- Cr(SO4)F (C2/c, No. 15), at 600 K: r2SCAN+U lattice thermal conductivity κL of an individual 100 nm crystallite along the a axis 3.4 W/mK, single-grain lattice thermal conductivity κl (b axis, 100 nm grain) 1.4 W/mK, c-axis lattice thermal conductivity of a single 100 nm grain 3.1 W/mK
- LaHfSbO6 (P312, No. 149), at 300 K: r²SCAN lattice thermal conductivity κL of an individual 100 nm crystallite along the a axis 4.5 W/mK, single-grain lattice thermal conductivity κl (b axis, 100 nm grain) 4.5 W/mK, c-axis lattice thermal conductivity of a single 100 nm grain 3.4 W/mK
- ordered Ba3Sb0.5P1.5 (P2_1/m, No. 11), at 300 K: r2SCAN+rVV10 lattice thermal conductivity κL of an individual 100 nm crystallite along the a axis 0.59 W/mK, single-grain lattice thermal conductivity κl (b axis, 100 nm grain) 1.2 W/mK, c-axis lattice thermal conductivity of a single 100 nm grain 0.76 W/mK
- RbScO2 (P63/mmc), at 300 K: r²SCAN lattice thermal conductivity κL of an individual 100 nm crystallite along the a axis 7.8 W/mK, single-grain lattice thermal conductivity κl (b axis, 100 nm grain) 7.8 W/mK, c-axis lattice thermal conductivity of a single 100 nm grain 3.5 W/mK
- K2CuVS4 (Fddd, No. 70), at 300 K: r2SCAN+rVV10 lattice thermal conductivity κL of an individual 100 nm crystallite along the a axis 1.9 W/mK, single-grain lattice thermal conductivity κl (b axis, 100 nm grain) 0.66 W/mK, c-axis lattice thermal conductivity of a single 100 nm grain 0.51 W/mK
- SrB2S4 (P2_1/c, No. 14), at 600 K: r²SCAN lattice thermal conductivity κL of an individual 100 nm crystallite along the a axis 0.81 W/mK, single-grain lattice thermal conductivity κl (b axis, 100 nm grain) 1.3 W/mK, c-axis lattice thermal conductivity of a single 100 nm grain 1.4 W/mK
- MgInRhO4 (P4_122, No. 91), at 600 K: r²SCAN lattice thermal conductivity κL of an individual 100 nm crystallite along the a axis 5.5 W/mK, single-grain lattice thermal conductivity κl (b axis, 100 nm grain) 5.5 W/mK, c-axis lattice thermal conductivity of a single 100 nm grain 6.4 W/mK
- Ba2YAg5Se6 (C2/m, No. 12), at 300 K: r2SCAN+rVV10 lattice thermal conductivity κL of an individual 100 nm crystallite along the a axis 0.47 W/mK, single-grain lattice thermal conductivity κl (b axis, 100 nm grain) 0.59 W/mK, c-axis lattice thermal conductivity of a single 100 nm grain 0.46 W/mK